formula & space group & method & result \\
\hline
AuCu3-type Pd$_{3}$La & - & DFT (LDA) & conventional cell volume (4 atoms) 69.44 Å³; volume per atom 17.36 Å³ \\
C$_{18}$H$_{14}$I$_{2}$N$_{2}$O$_{2}$ & P$\bar{1}$ & r2SCAN+rVV10 & conventional cell volume (Z = 2) 854.2 Å³; volume per atom 11.24 Å³ \\
ZnCd$_{4}$O$_{5}$ & R$\bar{3}$m & PET-OMAD-S (machine-learned potential) & conventional cell volume (hexagonal axes) 368.0 Å³; number of formula units Z 3; volume per atom 12.27 Å³ \\
Pd$_{10}$SeS & P$\bar{1}$ & MS-B86bl & conventional cell volume (12 atoms) 178.8 Å³ \\
Tl$_{6}$SI$_{4}$ & P4/mnc & DFT-PBE & conventional cell volume (22 atoms) 909.9 Å³ \\
ZrSi3O8 & Cmmm & PET-OMAD-S (machine-learned potential) & conventional cell volume (24 atoms) 217.0 Å³ \\
forsterite (Mg2SiO4) & Pnma & r2SCAN0 & conventional cell volume (Z = 4) 283.9 Å³ \\
PtW$_{3}$ & P2/m & HSEsol & conventional cell volume 61.53 Å³; number of atoms in the cell 4 \\